Formula	Space group	Case	Method	Remark	Result
MnFe(PO₄)₂	P2₁/m, No. 11	-	r2SCAN+U shifted to the HSE06 gap	-	theoretical absorption edge offset above Eg 0.00 eV; direct absorption edge (α = 10 μm⁻¹) 3.74 eV; direct optical absorption coefficient α at λ = 589 nm 0.00 per μm; η_max of an ideal 0.5 μm thick solar cell (direct transitions only) 8.2 %
BaAl₂O(BO₃)₂	R32, No. 155	-	r2SCAN	-	ΔEf -3.06 eV/atom
VPd₆Tl	Fm3̄m, No. 225	double counting: fixed, bands: r2scan, kelvin: 600	r2SCAN+DMFT at 600 K with a fixed double counting	-	relative DMFT spectral weight of the magnetic ions at the poorer gap edge (taken as 0 for no gap or a gap set by a wide band) 0.00 %
NbS (101̄0)	P6̄m2, No. 187	-	r2SCAN	on the Nb side of (10−10), next to Nb	DFT-r2SCAN reaction barrier for CH₄ dissociation from the adsorbed molecular precursor 0.46 eV; r2SCAN final-state (FS) energy of CH₄ split into neighbouring adsorbates -0.79 eV; CH₄ dissociation TS energy (r2SCAN) 0.31 eV